{"formula": "orthorhombic BeCdS2", "sg": "Pna21", "xc": "r2SCAN+rVV10", "density [g/cc]": 4.07, "E_hull (compound itself excluded from the hull) [meV atom⁻¹]": 24, "E_coh [eV per atom]": 3.82}